First-principles data

Within r2SCAN+U, rhombohedral VNbMg2O6 in R3 is found to have a shear modulus G of 78.4 GPa, a modulus of elasticity in tension of 206 GPa, a Poisson's ratio of 0.31, a calculated density of 4.53 g cm⁻³, a bulk modulus of 184 GPa and an elastic anisotropy (universal index) of 0.34. KLu2FeO6 in R-3 was studied in CHGNet 0.3.0+D3(BJ) (machine-learned potential), where its lowest optical phonon frequency at Γ (imaginary shown as negative) equals 57.00 cm-1. phi-In2Ag (at a pressure of 2 GPa) was studied in r²SCAN (remark: without LO-TO splitting), where its top zone-centre optical mode equals 176 cm-1. tetragonal Y2SbTe in P4/mmm was studied in r²SCAN, where its E_f equals -1.51 eV atom⁻¹. trigonal Pt2AcLiGe2 in P-3m1 was studied in r²SCAN, where its N(EF) equals 0.55 per eV per atom. Within r²SCAN, orthorhombic Ni5BaGe3 in Cmcm is found to have a volume-normalised absorption cross-section of a small spherical particle in water over 400–700 nm of 23 μm²/μm³ and a volume-normalised absorption cross-section of a small spherical particle in water over 700–1350 nm of 5.1 μm²/μm³. Within r2SCAN+rVV10, triclinic C27H29NO6S in P1 is found to have a B0 of 13 GPa. Within PET-OMAD-S (machine-learned potential), rhombohedral SnGeSSe in R3m is found to have a lowest optical phonon frequency at Γ (imaginary shown as negative) of 67.65 cm-1.